Simulation summary

| Compound | Space group | Theory | Remark | Result |
|---|---|---|---|---|
| MnFe2Ni | P3m1 | MEAM (force field) | - | volume of the unit cell (Z = 1) 46.98 Å³ |
| ScInCO | R-3m | MACE-MPA-0 (machine-learned potential) | - | volume of the unit cell (hexagonal axes) 343.6 Å³; number of formula units Z 6; volume per atom 14.31 Å³ |
| ScAuP2 | P4/nmm | r²SCAN | - | volume of the unit cell 137.0 Å³; number of formula units Z 2 |
| LiSc3Ni2Sb3 | Imm2 | r²SCAN | - | volume of the unit cell 347.0 Å³; number of atoms in the cell 18 |
| B1 indium(III) nitride | - | r²SCAN | - | volume of the unit cell (Z = 4) 101.4 Å³ |
| BaSr3Au | Pm-3m | r²SCAN | - | volume of the unit cell 244.6 Å³; number of atoms in the cell 5 |
| Sr2NiCuP2 | P-6m2 | HISS | - | volume of the unit cell 121.1 Å³; number of atoms in the cell 6 |
| Tl2In3Cl2Br3 | Cm | r2SCAN+rVV10 | - | volume of the unit cell (Z = 2) 676.9 Å³; volume per atom 33.84 Å³ |
| HfCuSn | P6_3/mmc | PET-OMat-S (machine-learned potential) | - | volume of the unit cell (Z = 2) 110.9 Å³; volume per atom 18.49 Å³ |
| Hf3TiS8 | I-42m | GGA-PBEsol | - | volume of the unit cell 467.8 Å³; number of formula units Z 2 |
| Cs2RhH5 | Fmm2 | r²SCAN | - | volume of the unit cell 717.1 Å³; number of atoms in the cell 32 |
| Th2Ru3Ir3B4 | Cmmm | r²SCAN | - | volume of the unit cell 327.4 Å³; number of formula units Z 2 |
| PdGaF6 | P-1 | r²SCAN | - | volume of the unit cell 96.65 Å³; number of atoms in the cell 8 |
| CaAlSiN3 | Cc | revPBE+D3 | - | volume of the unit cell (Z = 4) 278.2 Å³ |
| Y8Si3Ge5O28 | P1 | HSE | - | volume of the unit cell 559.7 Å³; number of atoms in the cell 44; volume per atom 12.72 Å³ |
| TaGaC | P4/nmm | r²SCAN | - | volume of the unit cell 90.54 Å³; number of formula units Z 2 |
| Ru3Pt | Pmma | r²SCAN | - | volume of the unit cell (Z = 2) 111.5 Å³ |
| AgCu3Ni2Sn2 | Pm | SevenNet-l3i5 (machine-learned potential) | - | volume of the unit cell 117.4 Å³; number of atoms in the cell 8 |
| HfGe2SiO8 | Immm | LAK | - | volume of the unit cell (24 atoms) 237.6 Å³ |
| NaSr2InI5Br | P1 | GGA-PBEsol | - | volume of the unit cell 419.9 Å³; number of atoms in the cell 10; volume per atom 41.99 Å³ |
| Re5CoN2 | Pmm2 | r²SCAN | - | volume of the unit cell 94.16 Å³; number of atoms in the cell 8 |
| LiAlSe2O8 | C2/m | rMS-RPBEl | doubtful: it relaxed to a cell whose proportions differ from the given one's by over 8% | volume of the unit cell (24 atoms) 324.2 Å³ |
| MnCoS2 | P-3m1 | PET-OMat-S (machine-learned potential) | - | volume of the unit cell 55.84 Å³; number of formula units Z 1 |
| Sc2Si | Pnma | r²SCAN | - | volume of the unit cell 245.4 Å³; number of atoms in the cell 12 |
| Co5Ge2B | I4/mcm | r²SCAN | - | volume of the unit cell 341.4 Å³; number of formula units Z 4 |
| KTlPaBr6 | P-31c | r2SCAN+rVV10 | - | volume of the unit cell 700.0 Å³; number of atoms in the cell 18; volume per atom 38.89 Å³ |
| CdInGaS4 | Ama2 | PET-MAD-S 1.6 (machine-learned potential) | - | volume of the unit cell 694.3 Å³; number of formula units Z 4 |
| CaYSeS | R3m | MACE-MPA-0 (machine-learned potential) | - | volume of the unit cell (hexagonal axes) 282.1 Å³; number of formula units Z 3 |
| In3S2 | R-3m | GGA-PBEsol | - | volume of the unit cell (hexagonal axes, Z = 3) 356.9 Å³; volume per atom 23.80 Å³ |
| platinum ditelluride | Pa-3 | GGA-PBEsol | - | volume of the unit cell 286.2 Å³; number of formula units Z 4; volume per atom 23.85 Å³ |
| AuAlBr4 | R-3m | PBE+D3(BJ) | - | volume of the unit cell (hexagonal axes, 18 atoms) 451.1 Å³ |
| Pd5NiGe4 | Pm | GGA-PBEsol | - | volume of the unit cell 151.6 Å³; number of atoms in the cell 10; volume per atom 15.16 Å³ |